Computed values

PbAgTb (space group P6₃mc, #186); r2SCAN meta-GGA; permittivity at 633 nm (ε1): 7.8; permittivity at 633 nm (ε2): 31
SnHg₂Rb₂Te₄ (space group C2/m, #12), Sn-on-Hg antisite defect (Sn(Hg)); r2SCAN+rVV10 with HSE06 band edges (remark: further charges may be stable); zero phonon line (electron capture at charge +2): 0.55 eV; relaxation energy (electron capture at charge +2): 0.22 eV; mean phonon energy (electron capture at charge +2): 12 meV; lower bound on the Huang Rhys factor (electron capture at charge +2): 19.1; classical barrier to nonradiative capture (electron capture at charge +2): 0.13 eV; emission peak if radiative (electron capture at charge +2): 0.33 eV
InRbTe₂ (space group I4/mcm, #140), 300 K; r2SCAN+rVV10; lattice thermal conductivity within one 100 nm grain (a): 0.76 W/(m K); lattice thermal conductivity within one 100 nm grain (b): 0.76 W/(m K); lattice thermal conductivity within one 100 nm grain (c): 1.8 W/(m K)
TaSnO₃ (space group C2, #5), (100) biaxial strain, ε = -0.8%; r2SCAN meta-GGA; energy relative to the unstrained cell: 1.059 meV/atom; mean in-plane stress, positive in tension: -1.050 GPa
PbGaAlBr₆ (space group R3, #146), -0.5% uniaxial strain parallel to [112̄0]; r2SCAN+D3(BJ); calculated band gap: 3.11 eV
InCo₂Nb₂Sb (space group I4̄2d, #122); HSE06 + spin-orbit coupling; undoped conductivity over relaxation time (600 K): 0.0010 ×10¹⁸ per Ω m s; undoped conductivity over relaxation time (900 K): 0.036 ×10¹⁸ per Ω m s
TiSnS4 (space group P2/m); SCAN; density of states within about 0.2 eV of the Fermi level: 0.091 states/eV per atom
Zn₂PbCs₂Te₄ (space group C2/m, #12); r2SCAN+rVV10; mean Bader basin volume (Cs): 39.8 Å³; mean Bader basin volume (Pb): 26.7 Å³; mean Bader basin volume (Zn): 16.8 Å³; mean Bader basin volume (Te): 45.5 Å³
Re₃Te₄Cl (space group P1̄, #2); r2SCAN+rVV10; energy above hull: 0.0 meV/atom; cohesive energy: 4.73 eV/atom; density: 9.02 g/cm³; formation energy with spin-orbit coupling: -0.278 eV/atom
IrPt5 (space group Cmmm); r2SCAN meta-GGA; calculated band gap with spin-orbit coupling: 0.00 eV
Pd₅MnAs (space group P4/mmm, #123); r2SCAN meta-GGA (remark: not the ground state); density of states within about 0.4 eV of the Fermi level: 0.345 states/eV per atom; largest spin moment on one atom: 4.222 μB
Cr₂Ge₃O₉ (space group C2/c, #15); r2SCAN meta-GGA; magnetic moment: 0.00 μB/atom
Ta2VMo (space group Fm-3m); r2SCAN meta-GGA; lowest optical phonon at the zone centre (negative if imaginary): 148.7 cm⁻¹
In₂MgTe₄ (space group R3̄m, #166); r2SCAN+rVV10; shear modulus: 13.3 GPa; Young's modulus: 34.3 GPa; Poisson ratio: 0.29; density: 5.31 g/cm³; hydrostatic bulk modulus: 26.8 GPa; universal anisotropy index: 0.70 [experiment: In2MgTe4 (β-Cu2HgI4 type, I-42m): density = 5.39 g/cm³]
Al₂Sc₆ON (space group Fm3̄m, #225); r2SCAN meta-GGA; states at the Fermi level: 0.55 per eV per atom
monoclinic AgO; r2SCAN shifted to the HSE06 gap; refractive index at long wavelengths: 3.82; electronic permittivity: 14.6; refractive index at 589 nm: 3.68; birefringence at long wavelengths: 1.513; birefringence at 589 nm: 0.240; onset of direct absorption at 1 per μm: 1.09 eV
Ta₂Mn₂Ba₆Na₂O₁₇ (space group P3̄m1, #164); r2SCAN+U; electron effective mass: 5.30 m_e
Zn₈Hg₂S₂Te₅Se₃ (space group C2, #5); PET-MAD-S 1.6 (machine-learned potential); transverse speed of sound in a polycrystal: 2.017 km/s; elastic Debye temperature: 226.2 K
MnBiSr₃O₆ (space group P2₁/c, #14); r2SCAN+U; electron density of states mass: 1.2 m_e; effective density of conduction states at 300 K: 3.4e+19 per cm³; distance to the next conduction band of its spin: 0.00 eV; hole mass: 4.7 m_e; hole density of states mass: 5.0 m_e; effective density of valence states at 300 K: 2.8e+20 per cm³
monoclinic Ga₂O₃, S-Hf pair (S(O)–Hf(Ga)); r2SCAN meta-GGA (remark: Hf_Ga–S_O(+5) may not be converged; the host may rearrange around Hf_Ga–S_O(+5)); transition level above valence band (+5/+3): 0.01 eV
In₃BN₄ (space group P4̄3m, #215), P = 3 GPa; r2SCAN meta-GGA; volume: 12.3 Å³/atom
AlNi₂P (space group P2₁/c, #14); r2SCAN meta-GGA; elastic constant (C46): -8.7 GPa
PbTiP₂O₈ (space group C2/c, #15); r2SCAN meta-GGA (remark: has imaginary modes); most imaginary phonon frequency: -13 cm-1; highest phonon frequency: 1179 cm-1; highest longitudinal phonon frequency at gamma: 1165 cm-1
Mn₃O₆H (space group Cm, #8); r2SCAN+U; effective density of valence states at 300 K: 1.1e+20 per cm³; distance to the next valence band of its spin: 0.33 eV; distance to the valence top of the other spin: 0.71 eV